Computed values

| formula | space group | functional | result | measured |
|---|---|---|---|---|
| α-CsCl | Pm-3m | DFT (LDA) | directionally averaged linear coefficient of thermal expansion (CTE) at room temperature 36.34 ×10⁻⁶ K⁻¹; Grüneisen parameter at room temperature 2.115; Cp (300 K) 52.36 J/(mol K); standard entropy at 298.15 K 95.90 J/(mol K) | linear thermal expansion coefficient = 47 10⁻⁶/K (CsCl structure, 300 K, X-ray diffraction), Grüneisen parameter = 1.97 (at normal volume (V/V0 = 1)), heat capacity = 52.5 J/(mol K) (bcc, 298 K), standard entropy = 101.17 J/(mol K) (298 K) |
| ZrCuSiP | P4/nmm | PBEsol, quasi-harmonic to first order, at constant pressure, with the electrons' part, if any | isobaric heat capacity C_p at room temperature (PBEsol) 90.8 J/(mol K) | - |
| O3-NaO2Rh | - | DFT-PBEsol | lowest Γ-point phonon frequency excluding acoustic modes (imaginary reported as negative) 175.1 cm^-1; directionally averaged linear coefficient of thermal expansion (CTE) at room temperature 11.19 ×10⁻⁶ K⁻¹; Grüneisen parameter at room temperature 1.392; Cp (300 K) 78.96 J/(mol K); standard entropy at 298.15 K 71.12 J/(mol K) | - |
| rock-salt SnTe | Fm-3m | PET-OMAD-S (machine-learned potential) | directionally averaged linear coefficient of thermal expansion (CTE) at room temperature 16.94 ×10⁻⁶ K⁻¹; Grüneisen parameter at room temperature 1.674; Cp (300 K) 50.46 J/(mol K); standard entropy at 298.15 K 100.48 J/(mol K) | linear thermal expansion coefficient = 21.3 10⁻⁶/K (298 K), heat capacity = 51.5 J/(mol K) (298.15 K), standard entropy = 103 J/(mol K) (cubic) |